compound	space group	functional	electrons per atom (filled shells, O 2p)	band centre from the Fermi level (filled shells, O 2p) [eV]	electrons per atom (filled shells, Se 4p)	band centre from the Fermi level (filled shells, Se 4p) [eV]
Nb2La2O5Se2	I4/mmm	DFT (r2SCAN)	4.8	-5.84	4.6	-3.57